Simulation summary

Compound  Symmetry  System  Method  Remark  Result
LaTeF  P-6m2  -  PBEsol  -  lowest zone-center optical phonon frequency (negative if imaginary) 113.7 cm⁻¹; κ_l,avg (300 K) 6.197 W/m·K; phonon thermal conductivity κ_ph in the plane normal to c at room temperature 5.798 W/m·K; κ_L,c(300 K) 6.995 W/m·K; isotopically pure lattice thermal conductivity κ_pure at room temperature, averaged over x, y and z 6.391 W/m·K
Y2BiO2  I4/mmm  -  HISS  -  lowest zone-center optical phonon frequency (negative if imaginary) 58.49 cm⁻¹
Ta4W5  P-3m1  -  r2SCAN  -  lowest zone-center optical phonon frequency (negative if imaginary) 106.9 cm⁻¹
Pd3Cu2AgIn2  R3m  -  SevenNet-0 (machine-learned potential)  -  lowest zone-center optical phonon frequency (negative if imaginary) 34.79 cm⁻¹
H2Ba2SOI2  Cm  -  rVV10  -  lowest zone-center optical phonon frequency (negative if imaginary) 49.26 cm⁻¹
Rb3AuI2  Immm  -  HSE03  -  lowest zone-center optical phonon frequency (negative if imaginary) 32.21 cm⁻¹
IrPtSn4  P4/mmm  -0.8% equibiaxial strain in (001)  r2SCAN  -  lowest zone-center optical phonon frequency (negative if imaginary) 87.30 cm⁻¹
MgZnCdO3  P1  -  r2SCAN  -  lowest zone-center optical phonon frequency (negative if imaginary) 70.57 cm⁻¹; ⟨ε_∞⟩ 4.113; long-wavelength index of refraction (isotropic average) 2.028
WMoIrCo  Pmmm  +2.4% equibiaxial strain in (001)  PET-OMat-S (machine-learned potential)  -  lowest zone-center optical phonon frequency (negative if imaginary) 113.2 cm⁻¹
Hf2Ti2O  P-3m1  -  HISS  -  lowest zone-center optical phonon frequency (negative if imaginary) 82.57 cm⁻¹
NbNi2Si  Fm-3m  -  LDA  -  lowest zone-center optical phonon frequency (negative if imaginary) 124.7 cm⁻¹
Rh3Si  P4/mmm  -  HSE06  doubtful  lowest zone-center optical phonon frequency (negative if imaginary) 115.0 cm⁻¹
WTi5C3N3  P4mm  -  PET-MAD-S 1.6 (machine-learned potential)  -  lowest zone-center optical phonon frequency (negative if imaginary) 72.09 cm⁻¹
Y6Pd2LiAg3  I4mm  -  MACE-MPA-0 (machine-learned potential)  -  lowest zone-center optical phonon frequency (negative if imaginary) 46.97 cm⁻¹
NaTl2AlF6  Fm-3m  -  r2SCAN  -  lowest zone-center optical phonon frequency (negative if imaginary) 55.61 cm⁻¹
Cs2HgClBr3  Immm  -1% equibiaxial strain in (100)  r2SCAN  -  lowest zone-center optical phonon frequency (negative if imaginary) 30.03 cm⁻¹; ⟨ε_∞⟩ 3.390; long-wavelength index of refraction (isotropic average) 1.841
RhIn2  P4/mmm  with the lattice vectors of CoIn2  PBEsol  -  lowest zone-center optical phonon frequency (negative if imaginary) 99.58 cm⁻¹
CsRbGeCl4  I4mm  -  PET-MAD-S 1.6 (machine-learned potential)  -  lowest zone-center optical phonon frequency (negative if imaginary) -108.6 cm⁻¹
Rh2B3  P6_3/mmc  -  MACE-MPA-0 (machine-learned potential)  doubtful: it relaxed to a cell whose proportions differ from the given one's by over 8%  lowest zone-center optical phonon frequency (negative if imaginary) 83.60 cm⁻¹
Nb2GaAl3  R-3m  with the lattice vectors of Hf2GaAl3  r2SCAN  -  lowest zone-center optical phonon frequency (negative if imaginary) 78.83 cm⁻¹
PbSnO3  R-3  -  PBEsol  -  lowest zone-center optical phonon frequency (negative if imaginary) 84.49 cm⁻¹; κ_l,avg (300 K) 6.861 W/m·K; phonon thermal conductivity κ_ph in the plane normal to c at room temperature 9.714 W/m·K; isotopically pure lattice thermal conductivity κ_pure at room temperature, averaged over x, y and z 6.901 W/m·K
PtSSe  C2/m  -1.2% biaxial strain in the (100) plane  PET-OMat-S+D3(BJ) (machine-learned potential)  -  lowest zone-center optical phonon frequency (negative if imaginary) 100.8 cm⁻¹
V2PtSi2  Immm  -  r2SCAN  -  lowest zone-center optical phonon frequency (negative if imaginary) 101.1 cm⁻¹
CsF2  I4/mmm  -  PBEsol  -  lowest zone-center optical phonon frequency (negative if imaginary) 109.1 cm⁻¹